Computed values

r2SCAN+rVV10 run on trigonal rubidium lithium rhodium chloride (Rb2LiRhCl6) (P-3m1, trigonal) finished: E_hull = 0.0 meV atom⁻¹, E_coh per atom = 3.48 eV per atom, calculated density = 3.36 g/cm3
r2SCAN run on tetragonal barium chromium oxide (BaCrO4) (I4_1/a, tetragonal) finished: E_hull = 27 meV atom⁻¹, E_coh per atom = 5.37 eV per atom, calculated density = 4.48 g/cm3 [expt.: BaCrO4 (orthorhombic, Pnma): density 4.498 g/cm³ (288 K)]
r2SCAN+rVV10 run on Li3Ti4Pd2Pt2In3Sn (Cm) finished: mean atomic volume = 16.4 A^3/atom
r2SCAN run on trigonal zirconium oxide (Zr2O) (P-31m, trigonal), treated as non-magnetic finished: theoretical VBM–CBM gap = 0.00 eV
r2SCAN run on monoclinic intermetallic La4Ag2Au3 (C2/m, monoclinic) finished: formation energy per atom = -0.60 eV per atom
r2SCAN run on trigonal cesium sodium chromium oxide (Cs3NaCr2O8) (P-3m1, trigonal) (remark: without LO-TO splitting) finished: highest optical phonon frequency at Γ = 971 cm^-1
r2SCAN run on NiAs-type PtBi (P6_3/mmc, hexagonal) finished: optical dielectric constant (real part, 633 nm) = -16, ε_2 at 633 nm = 23
r2SCAN run on chalcopyrite MgSiAs2 (I-42d) finished: lattice thermal conductivity along the most conductive direction at 300 K (BTE, r2SCAN) = 21.35 W m-1 K-1
r2SCAN+rVV10 run on monoclinic C12H15BN2 (P2_1/m, monoclinic) finished: E_hull = 222 meV atom⁻¹, E_coh per atom = 4.83 eV per atom, calculated density = 1.24 g/cm3
HSE06 run on orthorhombic thallium indium fluoride (TlIn2F7) (Cmmm, orthorhombic) finished: theoretical VBM–CBM gap = 5.12 eV
r2SCAN run on SnSi2S6 (C2/c), at 300 K finished: median heat-carrier MFP = 49 nm, median group velocity of heat-carrying phonons = 2.3 km/s, median heat-carrier lifetime = 19 ps
SG4 run on orthorhombic barium titanium oxide (Ba3Ti2O7) (Imm2, orthorhombic) finished: average electron effective mass = 0.78 m0